First-principles data

compound  space group  theory  remark  bulk over shear modulus  longitudinal sound speed [km/s]  transverse sound speed [km/s]  mean sound speed [km/s]  Debye temperature [K]  minimum lattice thermal conductivity [W/(m K)]
tetragonal La5Al2Ge  No. 140  DFT-r2SCAN  metallic, and in good metals electrons carry most of the heat  1.95  3.70  2.04  2.28  218  0.45
MoCrP2  P63/mmc  DFT-r2SCAN  metallic, and in good metals electrons carry most of the heat  1.30  6.76  4.17  4.60  563  1.4
Sr2AlNbO6  Fm-3m  DFT-r2SCAN  -  1.60  7.84  4.57  5.07  663  1.8
orthorhombic W3O7F  No. 65  r2SCAN+U  metallic, and in good metals electrons carry most of the heat  2.03  7.07  3.86  4.30  564  1.6
orthorhombic DyCoGa  No. 62  DFT-r2SCAN  metallic, and in good metals electrons carry most of the heat  1.73  4.01  2.29  2.55  290  0.70
trigonal Ti3ZnCN  No. 164  DFT-r2SCAN  metallic, and in good metals electrons carry most of the heat  1.43  7.72  4.64  5.13  663  1.8
In2(SO4)3·5H2O  P-1  r2SCAN+rVV10  -  1.86  4.36  2.44  2.72  369  1.1
Sr5AgO6  C2/m  DFT-r2SCAN  -  2.16  5.20  2.78  3.11  363  0.92
rhombohedral ordered Mg0.5Hg0.5S  No. 160  DFT-r2SCAN  -  3.40  4.07  1.87  2.11  217  0.52
tetragonal TiBi4  No. 124  r2SCAN+rVV10  metallic, and in good metals electrons carry most of the heat  1.94  2.46  1.36  1.52  147  0.30
tetragonal FeCo2Al3  No. 123  DFT-r2SCAN  metallic, and in good metals electrons carry most of the heat  1.38  7.23  4.39  4.85  635  1.7
trigonal La3PdGa5O14  No. 150  DFT-r2SCAN  -  3.10  5.82  2.76  3.11  392  1.1
monoclinic Ag2HfAs2O6  No. 12  DFT-r2SCAN  -  2.03  3.82  2.09  2.33  270  0.68
orthorhombic LaCoZr2N4  No. 63  DFT-r2SCAN  metallic, and in good metals electrons carry most of the heat  1.73  7.10  4.05  4.51  573  1.5
monoclinic Sc2Rh3Ir3B4  No. 10  DFT-r2SCAN  metallic, and in good metals electrons carry most of the heat  2.05  6.13  3.33  3.72  475  1.3
Cu2NiGeS4  C2  DFT-r2SCAN  -  2.31  5.42  2.84  3.18  362  0.90
trigonal ordered Ba0.5Sr0.5AuAs  No. 164  r2SCAN+rVV10  metallic, and in good metals electrons carry most of the heat  1.69  3.71  2.13  2.37  239  0.51
rhombohedral ScHf2Zr4  No. 166  DFT-r2SCAN  metallic, and in good metals electrons carry most of the heat  2.08  4.38  2.37  2.64  275  0.62
Bi5CoFe4O15  P1  r2SCAN+U  -  2.54  3.92  1.99  2.23  279  0.77
monoclinic Sc3CuSi3  No. 12  DFT-r2SCAN  metallic, and in good metals electrons carry most of the heat  1.46  7.38  4.41  4.88  566  1.4
rhombohedral Ca4RuO6  No. 167  DFT-r2SCAN  -  2.00  6.83  3.74  4.17  532  1.5
hexagonal Sr2Al3Ge  No. 187  DFT-r2SCAN  metallic, and in good metals electrons carry most of the heat  1.43  5.13  3.09  3.41  339  0.70
orthorhombic C9H11ClCuN6  No. 31  r2SCAN+rVV10  -  2.38  3.97  2.06  2.31  316  0.95
monoclinic Pr3RuI3  No. 11  r2SCAN+rVV10  -  1.68  2.80  1.61  1.79  162  0.31
Sr4Te2SeS  P2/m  r2SCAN+rVV10  -  1.54  4.18  2.46  2.73  254  0.49
orthorhombic ScVAs  No. 62  DFT-r2SCAN  metallic, and in good metals electrons carry most of the heat  1.44  6.28  3.77  4.17  487  1.2
monoclinic MgTiW(PO4)3  No. 9  r2SCAN+U  -  3.05  6.88  3.28  3.69  473  1.4
monoclinic La4BiSbTe2  No. 10  r2SCAN+rVV10  metallic, and in good metals electrons carry most of the heat  1.87  3.80  2.13  2.37  216  0.42
monoclinic La5Zn2Sn5  No. 12  DFT-r2SCAN  metallic, and in good metals electrons carry most of the heat  2.15  3.66  1.96  2.19  212  0.44
tetragonal VPd9Zn2  No. 123  DFT-r2SCAN  metallic, and in good metals electrons carry most of the heat  3.26  4.77  2.22  2.50  306  0.86
rhombohedral CaCo2Ga  No. 166  DFT-r2SCAN  metallic, and in good metals electrons carry most of the heat  2.28  4.97  2.61  2.92  327  0.80
tetragonal La2MnSb4  No. 115  r2SCAN+rVV10  metallic, and in good metals electrons carry most of the heat  2.00  3.87  2.12  2.36  228  0.48